DFT results

optB86b-vdW predicts that Cd4HgS4Se (R3m) has a hole eff. mass (directional harmonic avg.) of 0.162 m_e.

r2SCAN+rVV10 predicts that SnBrI (Pnma) (biaxially strained by +1.5% in the (001) plane) has a hole eff. mass (directional harmonic avg.) of 0.594 m_e, an energy difference ΔE with respect to the unstrained lattice of 1.283 meV atom⁻¹ and a mean in-plane normal stress in the tension-positive convention of 0.396 GPa.

PBEsol predicts that MgHgS2 (R3m) has a hole eff. mass (directional harmonic avg.) of 0.265 m_e, a polycrystalline shear modulus in the Voigt-Reuss-Hill approximation of 16.50 GPa, an E_Hill of 45.26 GPa, an elastic stiffness c11 of 88.81 GPa and an elastic stiffness c12 of 49.72 GPa.

AK13 gives Ga3AlAs3Sb (Amm2) a hole eff. mass (directional harmonic avg.) of 0.182 m_e.